First-principles data

* cubic KAl₂Ga (F4̄3m): DFT-PBEsol cell volume V 341.5 Å³, number of formula units Z 4
* monoclinic Cs₇Na₅Ce₄F₂₄ (P2₁): r2SCAN+U unit cell volume 1547 Å³, number of formula units Z 2
* bcc In: DFT (r2SCAN) conventional cell volume 52.53 Å³, number of atoms in the cell 2
* monoclinic W₂Nb₂Si₃Ge (Pm): DFT (r2SCAN) unit cell volume 125.6 Å³, number of formula units Z 1
* tetragonal PbGeP₂ (I4̄2d): PET-OMat-S (machine-learned potential) volume of the unit cell 397.2 Å³, number of formula units Z 4
* rhombohedral Zn₁₇In₂ (R3̄m): DFT (r2SCAN) unit cell volume (hexagonal axes, 57 atoms) 915.4 Å³, volume per atom 16.06 Å³
* CuPt-ordered AlGaAs₂ (R3m): DFT (LDA) unit cell volume (hexagonal axes, 12 atoms) 268.4 Å³
* orthorhombic Mg₂VSe₄F (Pnnm): r2SCAN+rVV10 unit-cell volume 798.1 Å³, number of atoms in the cell 32
* hexagonal LuAuSi (P6̄m2): DFT (r2SCAN) volume of the conventional unit cell (Z = 2) 113.9 Å³
* ScZnInO4 (Imma): DFT-PBEsol unit cell volume (28 atoms) 341.9 Å³
* rhombohedral TlInCl₂ (R3̄m): r2SCAN+rVV10 cell volume V (hexagonal axes) 382.6 Å³, number of formula units Z 3
* monoclinic RuNi₂Cu₃ (Pm): DFT-PBEsol volume of the conventional unit cell (Z = 1) 68.38 Å³, volume per atom 11.40 Å³